{"formula": "cubic Pr₂Si₄N₇", "sg": "No. 216", "xc": "GGA-PBE", "remark": "4f moments left out", "total spin moment per formula unit [μB]": 0.00}
{"formula": "orthorhombic ScOBr", "sg": "No. 59", "xc": "vdW-DF3-opt2", "total spin moment [μB/formula unit]": 0.00}
{"formula": "tetragonal YSmCuO₄", "sg": "No. 107", "xc": "GGA-PBE", "remark": "another spin order may be lower", "magnetic moment [μB/formula unit]": 4.86}
{"formula": "tetragonal MnFe₂CoNi₈", "sg": "No. 99", "xc": "GGA-PBE", "remark": "another spin order may be lower", "magnetic moment per formula unit [μB]": 15.27}
{"formula": "CsTiS2", "sg": "R3m", "xc": "rVV10", "remark": "another spin order may be lower", "magnetic moment [μB/formula unit]": 0.95}
{"formula": "orthorhombic W₂IrB₂", "sg": "No. 71", "xc": "r²SCAN", "total magnetic moment [μB per formula unit]": 0.00}
{"formula": "CsBeSiH5", "sg": "C2/m", "xc": "r2SCANh", "magnetic moment [μB/formula unit]": 0.00}
{"formula": "tetragonal Ba₃VO₄F", "sg": "No. 140", "xc": "PBE+U", "remark": "another spin order may be lower", "total spin moment [μB per formula unit]": 2.00}
{"formula": "monoclinic Rb₂IrO₂F₄", "sg": "No. 12", "xc": "r²SCAN", "magnetic moment [μB/formula unit]": 0.00}
{"formula": "orthorhombic InSn₃Sb", "sg": "No. 44", "xc": "r2SCAN+rVV10", "net moment per formula unit [μB]": 0.00}
{"formula": "cubic Ba₂FeTaO₆", "sg": "No. 225", "xc": "PBEsol+U+SOC", "remark": "not the ground state", "M_tot [μB per formula unit]": 4.97}
{"formula": "orthorhombic Cu₃VO₆", "sg": "No. 36", "xc": "r²SCAN", "magnetic moment [μB per formula unit]": 0.00}
{"formula": "Ti2NiP2", "sg": "P63/mmc", "xc": "r²SCAN", "net moment [μB/formula unit]": 0.00}
{"formula": "orthorhombic VIrCoNi", "sg": "No. 47", "xc": "LDA (VWN)", "total magnetic moment [μB per formula unit]": 0.67}
{"formula": "monoclinic Fe₂Se₃S", "sg": "No. 6", "xc": "r2SCAN+rVV10", "net moment [μB/formula unit]": 0.00}
{"formula": "Na4InBr5", "sg": "I4/mmm", "xc": "r2SCAN+rVV10", "magnetic moment [μB/formula unit]": 0.00}
{"formula": "K2Co2(SO4)3", "sg": "P212121", "xc": "r2SCAN+U", "magnetic moment per formula unit [μB]": 0.00}
{"formula": "tetragonal NdCo₂As₂", "sg": "No. 139", "xc": "HSE", "magnetic moment per formula unit [μB]": 4.96}
{"formula": "NbCuSi", "sg": "P4/nmm", "xc": "r²SCAN", "total magnetic moment per formula unit [Bohr magnetons]": 0.00}
{"formula": "orthorhombic Ag₂ZnCrF₇", "sg": "No. 74", "xc": "r²SCAN", "remark": "another spin order may be lower", "M_tot [μB per formula unit]": 3.00}
{"formula": "β-V₄As₃", "xc": "r²SCAN", "total magnetic moment [μB/formula unit]": 0.00}
{"formula": "KCe2FeO6", "sg": "R-3", "xc": "TPSSh", "remark": "doubtful: the run may have ended in a false, metastable or unconverged electronic or spin state; another spin order may be lower", "net moment per formula unit [μB]": 1.0}
{"formula": "rhombohedral La₂Ni₁₇", "sg": "No. 166", "xc": "r²SCAN", "total magnetic moment per formula unit [μB]": 8.23}
{"formula": "rhombohedral HgCdTeSe", "sg": "No. 160", "xc": "r2SCANh", "magnetic moment per formula unit [μB]": 0.00}
{"formula": "monoclinic B₂S₃", "sg": "No. 8", "xc": "vdW-DF3-opt2", "net moment [μB/formula unit]": 0.00}
{"formula": "hexagonal Mg₃PtAu₂In₃", "sg": "No. 189", "xc": "r²SCAN", "magnetic moment [μB/formula unit]": 0.00}
{"formula": "tetragonal Ti₂WIn", "sg": "No. 123", "xc": "r²SCAN", "total spin moment [μB per formula unit]": 0.00}
{"formula": "cubic MnRhCoSi", "sg": "No. 216", "xc": "HSE12", "magnetic moment per formula unit [μB]": 5.11}
{"formula": "tetragonal HfTiZr₄In₄", "sg": "No. 83", "xc": "r2SCAN+SOC", "remark": "another spin order may be lower", "magnetic moment per formula unit [μB]": 3.91}
{"formula": "triclinic AgRuBrCl₆", "sg": "No. 1", "xc": "r2SCAN+rVV10", "magnetic moment per formula unit [μB]": 2.00}
{"formula": "monoclinic VSnS₂Se₂", "sg": "No. 12", "xc": "rev-vdW-DF2", "remark": "another spin order may be lower", "magnetic moment [μB per formula unit]": 0.55}
{"formula": "tetragonal Li₂CuH₄", "sg": "No. 139", "xc": "r²SCAN", "M_tot [μB per formula unit]": 0.00}